Simulation summary

r²SCAN+rVV10 run on NaAuTe2 (P21/c) finished: average volume of sodium atoms by Bader partitioning = 10.4 Å3, average volume of gold atoms by Bader partitioning = 25.1 Å3, average volume of tellurium atoms by Bader partitioning = 40.3 Å3